Computed values

At the r2SCAN+U level, InVF$_{3}$ (No. 221) shows a dE_g/dP of -23.1 meV/GPa, a computed derivative of the band gap with respect to ln V of 1.83 eV, a computed rate of change of the minimum vertical gap with the natural logarithm of volume of 1.83 eV, a relative change in magnetic moment per unit volumetric strain, (dM/M)/(dV/V) of 0.09 and a bulk modulus B of 79.3 GPa.
At the r2SCAN level, MnRhPt$_{14}$ (No. 38) shows a ⟨V$_{Bader}$⟩(Mn) of 9.6 Å3, a ⟨V$_{Bader}$⟩(Rh) of 14.0 Å3 and a ⟨V$_{Bader}$⟩(Pt) of 15.7 Å3.
At the r2SCAN+rVV10 level, LaPS$_{4}$ (No. 142) (at 600 K) shows a κ$_{lat}$ of 1.2 W/m·K, an isotopically pure lattice thermal conductivity of 1.2 W/m·K, a lattice thermal conductivity including grain-boundary scattering (100 nm grains) of 0.89 W/m·K, a lattice thermal diffusivity (D$_{lat}$) of 0.76 mm²/s, an isochoric heat capacity per unit volume of 1.61 MJ/(m³ K) and a mode-heat-capacity-weighted average anharmonic linewidth as a percentage of frequency of 4.2.
At the r2SCAN with spin–orbit coupling level, mobile electrons in La$_{2}$MoO$_{6}$ (No. 142) shows a Seebeck coefficient α for a doping density of 1e+18/cm³ at 300 K of -658 μV/K, a Seebeck coefficient α for a doping density of 1e+19/cm³ at 300 K of -460 μV/K, a Seebeck coefficient α for a doping density of 1e+20/cm³ at 300 K of -262 μV/K and a Seebeck coefficient α for a doping density of 1e+21/cm³ at 300 K of -69 μV/K.